Calculated properties

## tetragonal tungsten ruthenium nickel germanide WRuNi$_{2}$Ge$_{2}$ (P4mm, No. 99)
PET-OMat-S (machine-learned potential) results
elastic constant C44: 56.54 GPa
Poisson's ratio (Hill average): 0.410

## rhombohedral calcium magnesium selenide Ca$_{4}$MgSe$_{5}$ (R-3m, No. 166)
PET-OMAD-S (machine-learned potential) results
elastic constant C44: 38.89 GPa
Poisson's ratio (Hill average): 0.239
longitudinal speed of sound in a polycrystal: 4.909 km/s
transverse speed of sound in a polycrystal: 2.874 km/s
elastic Debye temperature: 328.1 K

## tetragonal ordered Ag$_{3}$Ta$_{0.5}$Nb$_{0.5}$S$_{4}$ (P-4m2, No. 115)
PET-MAD-S 1.6 (machine-learned potential) results
elastic constant C44: 10.17 GPa
Poisson's ratio (Hill average): 0.237
longitudinal speed of sound in a polycrystal: 3.080 km/s
transverse speed of sound in a polycrystal: 1.809 km/s
elastic Debye temperature: 196.0 K

## rhombohedral CdPbSTe (R3m, No. 160)
PET-OMAD-S (machine-learned potential) results
elastic constant C44: 11.36 GPa
Poisson's ratio (Hill average): 0.358
longitudinal speed of sound in a polycrystal: 2.123 km/s
transverse speed of sound in a polycrystal: 0.997 km/s
elastic Debye temperature: 105.3 K

## tetragonal Ti$_{3}$NbMoGa$_{3}$ intermetallic (P4mm, No. 99)
SevenNet-l3i5 (machine-learned potential) results
remark: doubtful: it relaxed to a cell whose proportions differ from the given one's by over 8%
elastic constant C44: 52.50 GPa
Poisson's ratio (Hill average): 0.384
longitudinal speed of sound in a polycrystal: 5.135 km/s
transverse speed of sound in a polycrystal: 2.226 km/s
elastic Debye temperature: 295.5 K

## tetragonal Co$_{4}$Ag$_{3}$ intermetallic (I4/mmm, No. 139)
PET-OMat-S (machine-learned potential) results
elastic constant C44: 58.35 GPa
Poisson's ratio (Hill average): 0.354
longitudinal speed of sound in a polycrystal: 4.258 km/s
transverse speed of sound in a polycrystal: 2.023 km/s
elastic Debye temperature: 281.6 K

## Mg2Zr2Cd (I4/mmm)
MACE-MPA-0 (machine-learned potential) results
elastic constant C44: 60.36 GPa
Poisson's ratio (Hill average): 0.301
longitudinal speed of sound in a polycrystal: 4.367 km/s
transverse speed of sound in a polycrystal: 2.330 km/s
elastic Debye temperature: 277.1 K

## trigonal WCo$_{4}$Al intermetallic (P-3m1, No. 164)
EAM (force field) results
elastic constant C44: 43.32 GPa
Poisson's ratio (Hill average): 0.342
longitudinal speed of sound in a polycrystal: 5.053 km/s
transverse speed of sound in a polycrystal: 2.478 km/s
elastic Debye temperature: 351.4 K